{"compound": "monoclinic GaBa2Te4", "space_group": "P21/m, no. 11", "method": "PET-OMAD-S (machine-learned potential)", "volume of the unit cell [Å³]": 495.3, "number of formula units Z": 2, "volume per atom [Å³]": 35.38}
{"compound": "fluorite-type CoSi2", "method": "GFN1-xTB (tight binding)", "unit cell volume (Z = 4) [Å³]": 164.2, "volume per atom [Å³]": 13.68}
{"compound": "MgCoGe", "space_group": "P4/nmm", "method": "PBE", "volume of the unit cell (Z = 2) [Å³]": 93.60, "volume per atom [Å³]": 15.60}
{"compound": "orthorhombic WTaN2", "space_group": "Pmm2, no. 25", "method": "vdW-DF2", "unit cell volume [Å³]": 45.20, "number of atoms in the cell": 4}
{"compound": "orthorhombic Rh2Ni2WNb", "space_group": "Imm2, no. 44", "method": "r2SCAN", "cell volume (12 atoms) [Å³]": 164.4}
{"compound": "monoclinic SnW2S5Te", "space_group": "Cm, no. 8", "method": "rVV10", "unit cell volume (Z = 2) [Å³]": 406.0, "volume per atom [Å³]": 22.55}
{"compound": "KRe8Te8Se8Cl31", "space_group": "P1", "method": "HSE06+D3", "volume of the unit cell (56 atoms) [Å³]": 1495}
{"compound": "cubic Ni2CoSi", "space_group": "Fm-3m, no. 225", "method": "SevenNet-l3i5 (machine-learned potential)", "volume of the conventional unit cell (16 atoms) [Å³]": 167.4}
{"compound": "cubic K3Bi", "space_group": "Fm-3m", "method": "LDA", "unit cell volume [Å³]": 575.7, "number of formula units Z": 4}
{"compound": "triclinic C36H28Fe3N10S2", "space_group": "P-1, no. 2", "method": "r2SCAN+rVV10", "unit-cell volume (Z = 1) [Å³]": 802.6}
{"compound": "monoclinic BaSeI", "space_group": "C2/m, no. 12", "method": "PBEsol", "cell volume [Å³]": 450.7, "number of atoms in the cell": 12}
{"compound": "cubic SnAgSb", "space_group": "F-43m, no. 216", "method": "PET-OMAD-S (machine-learned potential)", "conventional cell volume (Z = 4) [Å³]": 304.7}
{"compound": "tetragonal Ti3RhCu2", "space_group": "P4/mmm, no. 123", "method": "PBEsol", "volume of the conventional unit cell [Å³]": 84.68, "number of atoms in the cell": 6, "volume per atom [Å³]": 14.11}
{"compound": "monoclinic Zn2CdMgTeSe3", "space_group": "Cm, no. 8", "method": "PET-MAD-S 1.6+D3(BJ) (machine-learned potential)", "unit cell volume [Å³]": 416.4, "number of atoms in the cell": 16}
{"compound": "hexagonal Al3Li2NiZr3", "space_group": "P-62m, no. 189", "method": "PBEsol", "unit cell volume [Å³]": 149.0, "number of atoms in the cell": 9}
{"compound": "trigonal Cd3Be3SeTe5", "space_group": "P3m1, no. 156", "method": "MACE-MPA-0 (machine-learned potential)", "volume of the conventional unit cell [Å³]": 339.1, "number of atoms in the cell": 12}
{"compound": "Mg2P2Se6", "space_group": "R-3", "method": "r2SCAN+rVV10", "conventional cell volume (hexagonal axes) [Å³]": 716.1, "number of formula units Z": 3}
{"compound": "löllingite-type RuAs2", "method": "r2SCAN+rVV10", "unit-cell volume (6 atoms) [Å³]": 100.3, "volume per atom [Å³]": 16.71}
{"compound": "V4CrMn", "space_group": "P4/mmm", "method": "PET-OMat-S (machine-learned potential)", "unit cell volume [Å³]": 75.16, "number of atoms in the cell": 6}
{"compound": "triclinic TaZr3Si4C8", "space_group": "P1, no. 1", "method": "r2SCAN", "volume of the conventional unit cell (Z = 1) [Å³]": 201.5}
{"compound": "Li3AgO3", "space_group": "P42/mnm", "method": "LDA+U", "cell volume V [Å³]": 284.2, "number of atoms in the cell": 28, "volume per atom [Å³]": 10.15}
{"compound": "tetragonal CaTe3", "space_group": "P4/mmm, no. 123", "method": "r2SCAN+rVV10", "cell volume V (4 atoms) [Å³]": 129.1}
{"compound": "FeMo2O4", "space_group": "I41/amd", "method": "r2SCAN+U", "unit-cell volume [Å³]": 341.0, "number of formula units Z": 4, "volume per atom [Å³]": 12.18}
{"compound": "cubic TiHfPb2O6", "space_group": "Fm-3m, no. 225", "method": "PBE", "unit cell volume [Å³]": 537.5, "number of atoms in the cell": 40}
{"compound": "rhombohedral CSi3Ge4", "space_group": "R3m, no. 160", "method": "PET-MAD-S 1.6 (machine-learned potential)", "volume of the conventional unit cell (hexagonal axes) [Å³]": 457.6, "number of atoms in the cell": 24}
{"compound": "tetragonal V5Ge2Si", "space_group": "I4/mcm, no. 140", "method": "r2SCAN", "conventional cell volume (32 atoms) [Å³]": 429.8}
{"compound": "BiSbSe3", "space_group": "R3m", "method": "SevenNet-l3i5+D3(BJ) (machine-learned potential)", "unit cell volume (hexagonal axes, Z = 3) [Å³]": 405.2}
{"compound": "tetragonal BiCdCs", "space_group": "P4/nmm, no. 129", "method": "r2SCAN", "volume of the unit cell (Z = 2) [Å³]": 236.0}
{"compound": "AcNbO4", "space_group": "I41/a", "method": "HSE06", "unit cell volume (Z = 4) [Å³]": 365.8}
{"compound": "hexagonal SnPt3", "space_group": "P63/mmc, no. 194", "method": "PET-OMat-S (machine-learned potential)", "volume of the unit cell [Å³]": 133.8, "number of formula units Z": 2, "volume per atom [Å³]": 16.72}
{"compound": "orthorhombic MgNa2Cl4", "space_group": "Cmmm, no. 65", "method": "LAK", "unit cell volume [Å³]": 326.4, "number of atoms in the cell": 14, "volume per atom [Å³]": 23.32}
{"compound": "La2ZnNiS5", "space_group": "Cmc21", "method": "r2SCAN+rVV10", "unit cell volume (Z = 4) [Å³]": 738.4}